First-principles data

CdZn3O4 (Pmn21), Cd vacancy, in the growth that favours it most; r2SCAN with HSE06 band edges; formation energy with Fermi level at valence band top (charge +2): 3.75 eV; formation energy with Fermi level at valence band top (charge +1): 4.07 eV; formation energy with Fermi level at valence band top (charge -1): 4.82 eV; formation energy with Fermi level at valence band top (charge -2): 6.03 eV
AgZnPO4 (silver zinc phosphate) (P21/c, no. 14), point defect Li_{Zn}, at the allowed chemical potentials that minimize its formation energy; r2SCAN with HSE06 band edges (remark: further charges may be stable); formation energy with Fermi level at valence band top (charge 0): 0.86 eV; formation energy with Fermi level at valence band top (charge -1): 2.26 eV
Ag3PS4 (silver thiophosphate) (Pmn21, no. 31), point defect Vac_{Ag}, 4b position, fractional coordinates 0.22, 0.3, 0.45, optimal growth conditions for forming the defect; r2SCAN with HSE06 band edges; formation energy with Fermi level at valence band top (charge 0): 0.69 eV; formation energy with Fermi level at valence band top (charge -1): 0.82 eV
2H-tungsten diselenide, point defect Ta_{W}, at the allowed chemical potentials that minimize its formation energy; r2SCAN+rVV10 with HSE06 band edges; formation energy with Fermi level at valence band top (charge 0): 0.25 eV; formation energy with Fermi level at valence band top (charge -1): 0.34 eV
HgCu2SiTe2S2 (C2, no. 5), point defect Vac_{S}, at the allowed chemical potentials that minimize its formation energy; r2SCAN with HSE06 band edges (remark: further charges may be stable); formation energy with Fermi level at valence band top (charge +2): 1.20 eV; formation energy with Fermi level at valence band top (charge 0): 0.95 eV
BeAs2 (C2/c, no. 15), point defect Vac_{Be}, at (0.08, 0.19, 0.08), Wyckoff 8f, defect E_form minimized over allowed chemical potentials; r2SCAN with HSE06 band edges (remark: further charges may be stable); formation energy with Fermi level at valence band top (charge 0): 2.25 eV; formation energy with Fermi level at valence band top (charge -1): 2.33 eV; formation energy with Fermi level at valence band top (charge -2): 2.77 eV
Rb2K2OI2 (I4/mmm), interstitial H, in the growth that favours it most; r2SCAN+rVV10 with HSE06 band edges (remark: further charges may be stable); formation energy with Fermi level at valence band top (charge +1): -1.30 eV; formation energy with Fermi level at valence band top (charge -1): 3.15 eV
olivine-type SnMg2S4, point defect Cr_{Sn}, at the allowed chemical potentials that minimize its formation energy; r2SCAN with HSE06 band edges; formation energy with Fermi level at valence band top (charge -4): 12.69 eV
molybdenite (molybdenum disulfide) (P63/mmc, no. 194), point defect Na_{Mo}, at the allowed chemical potentials that minimize its formation energy; r2SCAN+rVV10 with HSE06 band edges (remark: further charges may be stable); formation energy with Fermi level at valence band top (charge 0): 4.68 eV; formation energy with Fermi level at valence band top (charge -1): 4.91 eV; formation energy with Fermi level at valence band top (charge -2): 5.84 eV; formation energy with Fermi level at valence band top (charge -3): 7.24 eV
luzonite-type Ga3InP4, point defect Vac_{In}, at the allowed chemical potentials that minimize its formation energy; r2SCAN with HSE06 band edges (remark: further charges may be stable); formation energy with Fermi level at valence band top (charge +3): 1.47 eV; formation energy with Fermi level at valence band top (charge +2): 2.06 eV; formation energy with Fermi level at valence band top (charge +1): 2.61 eV; formation energy with Fermi level at valence band top (charge 0): 3.74 eV; formation energy with Fermi level at valence band top (charge -1): 4.32 eV; formation energy with Fermi level at valence band top (charge -2): 5.20 eV
double perovskite strontium yttrium tantalate, point defect Vac_{Sr}, at the allowed chemical potentials that minimize its formation energy; r2SCAN with HSE06 band edges; formation energy with Fermi level at valence band top (charge +2): 2.55 eV; formation energy with Fermi level at valence band top (charge +1): 2.61 eV; formation energy with Fermi level at valence band top (charge -1): 4.71 eV; formation energy with Fermi level at valence band top (charge -2): 6.07 eV
β-potassium borohydride, point defect Vac_{K}, in equilibrium with the host's decomposition products; r2SCAN with HSE06 band edges; formation energy with Fermi level at valence band top (charge +1): 1.34 eV; formation energy with Fermi level at valence band top (charge -1): 7.08 eV
MgBeSi2P4 (I-4), O on P's site, in the growth that favours it most; r2SCAN with HSE06 band edges; formation energy with Fermi level at valence band top (charge +1): 0.92 eV; formation energy with Fermi level at valence band top (charge 0): 2.14 eV; formation energy with Fermi level at valence band top (charge -1): 3.49 eV
Ta4Ag2O11 (R-3c, no. 167), point defect N_{O}, at (0.03, 0.28, 0.53), Wyckoff 36f, μi from equilibrium with the crystal's decomposition phases; r2SCAN with HSE06 band edges; formation energy with Fermi level at valence band top (charge +3): 2.38 eV; formation energy with Fermi level at valence band top (charge +2): 2.65 eV; formation energy with Fermi level at valence band top (charge +1): 3.43 eV; formation energy with Fermi level at valence band top (charge 0): 4.77 eV; formation energy with Fermi level at valence band top (charge -1): 6.24 eV
Tm3B5O12 (Pmna, no. 53), point defect Zr_{Tm}, 4e site, x = 0.13, y = 0, z = 0, in the growth limit that most favours the defect; r2SCAN with HSE06 band edges; formation energy with Fermi level at valence band top (charge +1): -3.74 eV; formation energy with Fermi level at valence band top (charge 0): 1.17 eV; formation energy with Fermi level at valence band top (charge -1): 8.26 eV
TaSr2N3 (Cmc21, no. 36), point defect H_{i}, at the allowed chemical potentials that minimize its formation energy; r2SCAN with HSE06 band edges; formation energy with Fermi level at valence band top (charge +1): -0.97 eV; formation energy with Fermi level at valence band top (charge -1): 3.52 eV